Compound; Symmetry; System; Functional; Remark; Result; expt.
delafossite PdRhO2; -; -; PBEsol+DMFT; -; electronic heat capacity coefficient γ 1.836 mJ/(mol K²); -
nickel aluminum silicide (NiAl6Si2); P-62m; -; r2SCAN; -; "energy above hull 77 meV/atom; cohesive energy 4.06 eV/atom; states at Fermi level 0.33 per eV per atom; unenhanced Sommerfeld coefficient 6.93 mJ/(mol K²); density 3.36 g/cm³"; -
Li6Si2O7; P-421m; -; r2SCAN; -; "isochoric heat capacity (50 K) 18 J/(mol K); isochoric heat capacity (100 K) 75 J/(mol K); isochoric heat capacity (200 K) 184 J/(mol K); isochoric heat capacity (298 K) 250 J/(mol K); isochoric heat capacity (600 K) 332 J/(mol K); isochoric heat capacity (1000 K) 357 J/(mol K)"; -
intermetallic TaRu3; Pm-3m; -; PBEsol+DMFT; -; electronic heat capacity coefficient γ 11.656 mJ/(mol K²); -
intermetallic Ni5AuSn6; R-3; under biaxial strain of -2.25% in the (0001) plane; PBEsol+DMFT; -; electronic heat capacity coefficient γ 15.47 mJ/(mol K²); -
non-crystalline Ge38S38Te24; -; -; r2SCAN+rVV10; a learned potential made the glass; "vibrational entropy at 300 K 4.43 k_B per atom; zero-point energy 32.9 meV/atom"; -
intermetallic CaLaRu2Sn2; P4mm; -; PBEsol+DMFT; -; electronic heat capacity coefficient γ 9.450 mJ/(mol K²); -
Sr3TeS2; P-3m1; -; r2SCAN+rVV10; -; "vibrational entropy (50 K) 26.4 J/(mol K); vibrational entropy (100 K) 83.4 J/(mol K); vibrational entropy (200 K) 169.2 J/(mol K); vibrational entropy (298 K) 225.6 J/(mol K); vibrational entropy (600 K) 327.6 J/(mol K); vibrational entropy (1000 K) 403.8 J/(mol K)"; -
scandium nickel boride (ScNi6B4); I-42m; -; r2SCAN; -; "energy above hull 116 meV/atom; cohesive energy 5.48 eV/atom; states at Fermi level 0.45 per eV per atom; unenhanced Sommerfeld coefficient 11.8 mJ/(mol K²); density 7.05 g/cm³"; -
TiTaGaC; P-6m2; -; r2SCAN; -; "energy above hull 0.0 meV/atom; cohesive energy 6.54 eV/atom; states at Fermi level 0.29 per eV per atom; unenhanced Sommerfeld coefficient 2.76 mJ/(mol K²); density 9.33 g/cm³; formation energy with spin-orbit coupling -0.764 eV/atom"; -
intermetallic NaAuSn; Pnma; -; r2SCAN; -; "energy above hull 0.0 meV/atom; cohesive energy 2.97 eV/atom; states at Fermi level 0.23 per eV per atom; unenhanced Sommerfeld coefficient 1.62 mJ/(mol K²); density 8.03 g/cm³; formation energy with spin-orbit coupling -0.393 eV/atom"; -
TeO2; Fdd2; -; PBEsol; doubtful: it relaxed to a cell whose proportions differ from the given one's by over 8%; "lowest optical phonon at the zone centre (negative if imaginary) 139.5 cm⁻¹; mean linear thermal expansion coefficient at 300 K 16.46 10⁻⁶/K; mean Grüneisen parameter at 300 K 0.707; heat capacity at constant pressure at 300 K 59.85 J/(mol K); entropy at 298.15 K 69.96 J/(mol K)"; "TeO2 (P41212): heat capacity = 63.9 J/(mol K) (298 K), standard entropy = 16.99 cal/(mol K) (298 K); TeO2 (amorphous): linear thermal expansion coefficient = 17 10⁻⁶/K; TeO2 (paratellurite, P41212): Grüneisen parameter = 0.9 (298 K)"
L12 SnPd3; Pm-3m; -; PET-OMAD-S (machine-learned potential); -; "mean linear thermal expansion coefficient at 300 K 12.90 10⁻⁶/K; mean Grüneisen parameter at 300 K 2.476; heat capacity at constant pressure at 300 K 99.00 J/(mol K); entropy at 298.15 K 152.36 J/(mol K)"; linear thermal expansion coefficient = 12.8 10⁻⁶/K (293 K)
gadolinium iridium oxide (Gd2IrO6); P212121; -; r2SCAN; -; "vibrational entropy (50 K) 17.1 J/(mol K); vibrational entropy (100 K) 55.8 J/(mol K); vibrational entropy (200 K) 132.3 J/(mol K); vibrational entropy (298 K) 196.2 J/(mol K); vibrational entropy (600 K) 333.0 J/(mol K); vibrational entropy (1000 K) 442.8 J/(mol K)"; -
niobium titanium carbide (Nb4TiC3); P63/mmc; -; PBEsol+DMFT; -; electronic heat capacity coefficient γ 17.736 mJ/(mol K²); -
Pd4AuIn; C2/m; -; r2SCAN; -; "energy above hull 18 meV/atom; cohesive energy 4.06 eV/atom; states at Fermi level 0.39 per eV per atom; unenhanced Sommerfeld coefficient 5.46 mJ/(mol K²); density 12.73 g/cm³; formation energy with spin-orbit coupling -0.356 eV/atom"; -